{"compound": "Ga3As2Sb", "space_group": "No. 156", "method": "SevenNet-0 (machine-learned potential)", "unit cell volume (Z = 1) [Å³]": 154.1}
{"compound": "half-Heusler ScNiBi", "space_group": "F-43m", "method": "r2SCAN", "conventional cell volume [Å³]": 239.5, "number of atoms in the cell": 12}
{"compound": "ThO", "space_group": "No. 225", "method": "r2SCAN", "unit cell volume (Z = 4) [Å³]": 131.3}
{"compound": "AlKRb2F6", "space_group": "No. 225", "method": "PBEsol+D3", "conventional cell volume [Å³]": 636.9, "number of formula units Z": 4, "volume per atom [Å³]": 15.92}
{"compound": "Pb4SSe2Te", "space_group": "C2/m", "method": "GFN1-xTB (tight binding)", "volume of the unit cell (16 atoms) [Å³]": 416.5, "volume per atom [Å³]": 26.03}
{"compound": "Sn5Co4", "space_group": "No. 2", "method": "r2SCAN", "volume of the conventional unit cell [Å³]": 1778, "number of atoms in the cell": 72, "volume per atom [Å³]": 24.69}
{"compound": "Zn3Zr", "space_group": "No. 221", "method": "r2SCAN", "unit cell volume (Z = 1) [Å³]": 65.63}
{"compound": "Zn4SSeTe2", "space_group": "P4mm", "method": "LDA", "remark": "doubtful: it relaxed to a cell whose proportions differ from the given one's by over 8%", "unit cell volume [Å³]": 159.8, "number of atoms in the cell": 8}
{"compound": "Cd3SSe2", "space_group": "P63mc", "method": "PET-OMAD-S (machine-learned potential)", "unit cell volume [Å³]": 323.8, "number of atoms in the cell": 12}
{"compound": "In2AgTi", "space_group": "No. 156", "method": "r2SCAN", "unit cell volume (Z = 1) [Å³]": 83.23}
{"compound": "Pt2YCa", "space_group": "No. 123", "method": "PET-MAD-S 1.6 (machine-learned potential)", "unit cell volume (4 atoms) [Å³]": 84.98}
{"compound": "Pd10CaBa", "space_group": "No. 47", "method": "r2SCAN", "conventional cell volume [Å³]": 223.3, "number of atoms in the cell": 12}